First-principles data

LiClO4·3H2O (space group P6_3mc, no. 186)
functional: the RPA on formation and cohesion (on r2SCAN's orbitals)
cohesive energy by the RPA: 3.11 eV per atom
formation energy by the RPA: -0.858 eV per atom
experiment: formation enthalpy -310.22 kcal/mol for LiClO4(H2O)3 (298 K)

PbNiF6 (space group R-3, no. 148)
functional: the RPA on formation and cohesion (on r2SCAN's orbitals)
cohesive energy by the RPA: 3.44 eV per atom
formation energy by the RPA: -1.99 eV per atom